Computed values

compound & space group & case & functional & result \\
\hline
MgZnS$_{2}$ & P-4m2 & native S interstitial, at the defect's most favorable μ limit & r2SCAN with HSE06 band edges & defect formation energy ΔH$_{D}$,q (q = +4, E$_{F}$ = E$_{V}$) 1.45 eV; defect formation energy ΔH$_{D}$,q (q = +3, E$_{F}$ = E$_{V}$) 1.34 eV; defect formation energy ΔH$_{D}$,q (q = +2, E$_{F}$ = E$_{V}$) 1.01 eV; defect formation energy ΔH$_{D}$,q (q = +1, E$_{F}$ = E$_{V}$) 0.87 eV; defect formation energy ΔH$_{D}$,q (q = 0, E$_{F}$ = E$_{V}$) 1.35 eV; defect formation energy ΔH$_{D}$,q (q = -1, E$_{F}$ = E$_{V}$) 4.78 eV \\
Ru$_{2}$AuGa$_{3}$ & P4/mmm & - & r²SCAN & average Bader volume per Ru atom 16.5 Å³; average Bader volume per Au atom 19.6 Å³; average Bader volume per Ga atom 11.3 Å³ \\